Simulation summary

Crystal	Symmetry	System	observed	Method	Result
plumboselite (Pb$_{3}$O$_{2}$(SeO$_{3}$))	-	-	density 8.007 g/cm³ (orthorhombic, X-ray density)	r²SCAN+rVV10	E$_{hull}$ 0.0 meV atom⁻¹; cohesive energy of the solid 4.15 eV per atom; density 8.08 g cm⁻³; spin-orbit-corrected formation energy per atom -1.144 eV per atom
Pd$_{3}$CuAu$_{12}$	P4/mmm, No. 123	-	-	DFT (r2SCAN)	reflectance at a wavelength of 450 nm 53 %; reflectance at a wavelength of 550 nm 54 %; reflectance at a wavelength of 633 nm 61 %; reflectance at a wavelength of 650 nm 63 %
FeNiAl$_{2}$	Fm$\bar{3}$m, No. 225	-	-	DFT (r2SCAN)	average Bader charge of Fe -1.75 e; average Bader charge of Ni -1.88 e; average Bader charge of Al 1.82 e
Li$_{2}$TiCrSe$_{4}$	P2/m, No. 10	-	-	LAK	calculated E$_{gap}$ 0.00 eV
La$_{3}$Tl	Pm$\bar{3}$m, No. 221	-	-	DFT (r2SCAN)	electronic density of states near the Fermi level (within about 0.2 eV) 1.429 states/eV per atom; average Fermi velocity 2.823 10⁵ m/s
CaNi$_{4}$Sn$_{2}$	I4/mcm, No. 140	-	-	DFT (r2SCAN)	electric field gradient V$_{zz}$ at Ca 4.84 ×10²¹ V/m²; quadrupole asymmetry parameter for calcium 0.00; absolute value of the nuclear quadrupole coupling constant of calcium 4.77 MHz; highest-frequency Ca NQR line 1.02 MHz; electric field gradient V$_{zz}$ at Ni -2.20 ×10²¹ V/m²; quadrupole asymmetry parameter for nickel 0.19
Y3Au3Bi4	I-43d	Au vacancy	-	r²SCAN+rVV10 with HSE06 band edges	(0/-) thermodynamic transition level above the valence band edge 0.01 eV; (0/-) thermodynamic transition level below the conduction band edge 0.74 eV
Ga$_{3}$Te$_{3}$I	Pnma, No. 62	-	-	r²SCAN+rVV10	stiffness matrix element C$_{11}$ 29.0 GPa; stiffness matrix element C$_{12}$ 10.3 GPa; stiffness matrix element C$_{13}$ 11.7 GPa; stiffness matrix element C$_{22}$ 69.4 GPa; stiffness matrix element C$_{23}$ 7.4 GPa; stiffness matrix element C$_{33}$ 22.7 GPa